Simulation summary

compound & space group & theory & remark & result \\
\hline
HfZn3 & I4/mmm & rMS-RPBEl & - & conventional cell volume (Z = 2) 126.7 Å³; volume per atom 15.84 Å³ \\
Ga4AlInN6 & Cmmm & HISS & - & conventional cell volume (Z = 2) 229.3 Å³; volume per atom 9.555 Å³ \\
AgLuSe3Sr & Cmcm, #63 & MACE-MPA-0 (machine-learned potential) & - & conventional cell volume (24 atoms) 605.8 Å³; volume per atom 25.24 Å³ \\
KTlPo & F-43m & PBE & - & conventional cell volume 563.6 Å³; number of formula units Z 4 \\
As2Be3Ca2Si & P63/mmc, #194 & r2SCAN & - & conventional cell volume (16 atoms) 290.2 Å³ \\
TiCuCoAl & F-43m & HSE06 & doubtful: a missing or small moment may come from starting with too little spin, or none & conventional cell volume (Z = 4) 202.9 Å³ \\
Ca5Sr3 & I4/mmm, #139 & SevenNet-l3i5 (machine-learned potential) & - & conventional cell volume 751.1 Å³; number of formula units Z 2 \\
Na2S3SbScSe & Pm, #6 & PET-OMat-S+D3(BJ) (machine-learned potential) & - & conventional cell volume (Z = 1) 171.7 Å³; volume per atom 21.47 Å³ \\
BaSe3SrZn & Pnma, #62 & r2SCAN+rVV10 & - & conventional cell volume 673.7 Å³; number of atoms in the cell 24 \\
BaRuSbSc2 & I4/mmm, #139 & r2SCAN+rVV10 & - & conventional cell volume (Z = 4) 522.2 Å³ \\
Ga2GeTe & I-42d & LDA & - & conventional cell volume (16 atoms) 409.2 Å³ \\
A15 Nb3Te & - & r2SCAN & - & conventional cell volume 146.3 Å³; number of formula units Z 2 \\
C4Cr2SiTi & P3m1, #156 & r2SCAN & - & conventional cell volume (Z = 1) 87.07 Å³ \\
As2MgO5 & Cmcm, #63 & PBEsol & - & conventional cell volume (Z = 4) 379.0 Å³ \\
Cl3GeNa & P213, #198 & r2SCAN+rVV10 & - & conventional cell volume (20 atoms) 522.8 Å³; volume per atom 26.14 Å³ \\
Ba2CuPd5O8 & P-4m2 & r2SCAN & - & conventional cell volume 211.2 Å³; number of atoms in the cell 16 \\